Simulation summary

## tetragonal FrLiMgPo2 in I-4m2
r²SCAN+rVV10 shifted to the HSE06 gap results
theoretical onset above band gap: 0.05 eV
onset of direct absorption at 10 per μm: 3.32 eV
direct absorption at 589 nm: 0.00 per μm
efficiency of an ideal solar cell 0.5 μm thick by direct absorption: 18.7 %

## monoclinic Ca2Bi2O2Se3 in C2/m
r²SCAN shifted to the HSE06 gap results
theoretical onset above band gap: 0.40 eV
onset of direct absorption at 10 per μm: 2.33 eV
direct absorption at 589 nm: 3.8 per μm
efficiency of an ideal solar cell 0.5 μm thick by direct absorption: 20.0 %

## orthorhombic sodium hyperoxide in Pbca
r²SCAN shifted to the HSE06 gap results
theoretical onset above band gap: 0.28 eV
onset of direct absorption at 10 per μm: 2.50 eV
direct absorption at 589 nm: 0.00 per μm
efficiency of an ideal solar cell 0.5 μm thick by direct absorption: 12.9 %

## rhombohedral K4Pu3SbS8 in R-3m
r²SCAN+rVV10 shifted to the HSE06 gap results
theoretical onset above band gap: 0.14 eV
onset of direct absorption at 10 per μm: 3.20 eV
direct absorption at 589 nm: 0.00 per μm
efficiency of an ideal solar cell 0.5 μm thick by direct absorption: 10.5 %

## trigonal RbKSn2Bi2 in P3m1
r²SCAN+rVV10 shifted to the HSE06 gap results
theoretical onset above band gap: 0.11 eV
onset of direct absorption at 10 per μm: 1.38 eV
direct absorption at 589 nm: 39 per μm
efficiency of an ideal solar cell 0.5 μm thick by direct absorption: 0.6 %

## triclinic Na2PdIBr6 in P1
r²SCAN+rVV10 shifted to the HSE06 gap results
theoretical onset above band gap: 0.19 eV
onset of direct absorption at 10 per μm: 1.87 eV
direct absorption at 589 nm: 17 per μm
efficiency of an ideal solar cell 0.5 μm thick by direct absorption: 25.7 %

## orthorhombic EuInCl3 in Cmcm
r²SCAN+rVV10 shifted to the HSE06 gap results
theoretical onset above band gap: 0.11 eV
onset of direct absorption at 10 per μm: 3.20 eV
direct absorption at 589 nm: 0.00 per μm
efficiency of an ideal solar cell 0.5 μm thick by direct absorption: 12.0 %

## monoclinic NaAsTe2 in C2
r²SCAN+rVV10 shifted to the HSE06 gap results
theoretical onset above band gap: 0.31 eV
onset of direct absorption at 10 per μm: 1.70 eV
direct absorption at 589 nm: 40 per μm
efficiency of an ideal solar cell 0.5 μm thick by direct absorption: 22.6 %

## monoclinic Ba2CaF8 in Cm
r²SCAN shifted to the HSE06 gap results
theoretical onset above band gap: 0.10 eV
onset of direct absorption at 10 per μm: 3.40 eV
direct absorption at 589 nm: 0.00 per μm
efficiency of an ideal solar cell 0.5 μm thick by direct absorption: 3.2 %

## tetragonal B2AsP in I-42d
r²SCAN shifted to the HSE06 gap results
theoretical onset above band gap: 1.98 eV
onset of direct absorption at 10 per μm: 4.11 eV
direct absorption at 589 nm: 0.00 per μm
efficiency of an ideal solar cell 0.5 μm thick by direct absorption: 0.4 %

## monoclinic RbKMoS4 in P21/m
r²SCAN+rVV10 shifted to the HSE06 gap results
theoretical onset above band gap: 0.08 eV
onset of direct absorption at 10 per μm: 2.69 eV
direct absorption at 589 nm: 0.00 per μm
efficiency of an ideal solar cell 0.5 μm thick by direct absorption: 13.5 %

## trigonal Cs2KBi2Br9 in P-3m1
r²SCAN shifted to the HSE06 gap with spin–orbit coupling results
theoretical onset above band gap: 0.18 eV
onset of direct absorption at 10 per μm: 2.61 eV
direct absorption at 589 nm: 0.00 per μm
efficiency of an ideal solar cell 0.5 μm thick by direct absorption: 12.5 %

## monoclinic SrLa2RhO6 in P21/c
r²SCAN shifted to the HSE06 gap results
theoretical onset above band gap: 0.16 eV
onset of direct absorption at 10 per μm: 1.93 eV
direct absorption at 589 nm: 24 per μm
efficiency of an ideal solar cell 0.5 μm thick by direct absorption: 13.8 %

## CsAg2BiS3 in P21/c
r²SCAN+rVV10 shifted to the HSE06 gap results
theoretical onset above band gap: 0.53 eV
onset of direct absorption at 10 per μm: 2.70 eV
direct absorption at 589 nm: 0.31 per μm
efficiency of an ideal solar cell 0.5 μm thick by direct absorption: 13.8 %

## monoclinic KV5S8 in Cm
r²SCAN shifted to the HSE06 gap results
theoretical onset above band gap: 0.06 eV
onset of direct absorption at 10 per μm: 1.61 eV
direct absorption at 589 nm: 32 per μm
efficiency of an ideal solar cell 0.5 μm thick by direct absorption: 31.3 %

## orthorhombic Cu2CoGeSe4 in Pmn21
r²SCAN shifted to the HSE06 gap results
theoretical onset above band gap: 0.15 eV
onset of direct absorption at 10 per μm: 1.61 eV
direct absorption at 589 nm: 25 per μm
efficiency of an ideal solar cell 0.5 μm thick by direct absorption: 29.2 %